Crystal, Space group, Case, Theory, Result
Ag2SiSe3, Cmc21, phosphorus-for-selenium substitution, "the study of a defect (r²SCAN+rVV10, along one configuration coordinate)", FWHM of the defect emission band at 300 K 0.18 eV
tetragonal CdP2, -, zinc-for-phosphorus substitution, "the study of a defect (r²SCAN, along one configuration coordinate)", FWHM of the defect emission band at 300 K 0.39 eV; Huang-Rhys factor of the defect 35.5